Computed values

According to r²SCAN, scandium zinc telluride (Sc5Zn2Te) [I4/mcm, tetragonal] has a net spin magnetic moment including spin–orbit interaction of 1.40 μB per formula unit.

At the r²SCAN level, the Sc-Pd-Bi compound Sc6PdBi2 [P-62m, hexagonal] shows a net spin magnetic moment including spin–orbit interaction of 4.53 μB per formula unit.